PbSrHf₂O₆ (space group P4mm) / DFT (PBEsol) / unit cell volume (10 atoms) 140.1 Å³
Ba₃AlO₄F (space group I4/mcm) / SevenNet-0+D3(BJ) (machine-learned potential) / unit cell volume 611.2 Å³ / number of atoms in the cell 36
Ba₃NiSi (space group P6̄m2) / r²SCAN+rVV10 / unit cell volume 194.2 Å³ / number of formula units Z 1
InGaAlSb3 (space group Cm) / r2SCAN meta-GGA / unit cell volume 372.3 Å³ / number of atoms in the cell 12 / volume per atom 31.03 Å³